Task: estimate the r²SCAN result for MgHf₃Ir₄ (space group R3̄m, no. 166).
Answer: absolute local spin moment on Ir including SOC 0.34 μ_B and net spin moment μ_S from a spin-orbit calculation 1.35 μB per formula unit